DFT results

| Compound | Space group | Functional | Remark | Result |
|---|---|---|---|---|
| Na₈SSb₂ | #12 | r2SCAN+rVV10 | - | unit-cell volume (Z = 2) 575.3 Å³ |
| Cd₄MgO₆Zn | #6 | HSE06 | - | volume of the unit cell 215.9 Å³; number of atoms in the cell 12 |
| Ag₂S₂Se₂SiZn | #42 | PBEsol | - | unit cell volume 697.0 Å³; number of atoms in the cell 32 |
| CrCu₂Fe₅ | #139 | r2SCAN | doubtful | volume of the unit cell (16 atoms) 192.5 Å³ |